Ruddlesden–Popper Sr3V2O7 (space group I4/mmm, tetragonal) by r2SCAN+U -> modulus of rigidity (G) 77.2 GPa, modulus of elasticity 196 GPa, negative ratio of transverse to axial strain 0.27, volumetric mass density 5.24 g/cm^3, bulk modulus 143 GPa, elastic anisotropy (universal index) 0.29
orthorhombic perovskite calcium ruthenium trioxide by r²SCAN -> modulus of rigidity (G) 83 GPa, modulus of elasticity 218 GPa